| Compound | Space group | Functional | States at the Fermi level [per eV per atom] |
|---|---|---|---|
| monoclinic Ca$_{4}$Pd$_{3}$ intermetallic | C2/m | r²SCAN | 0.49 |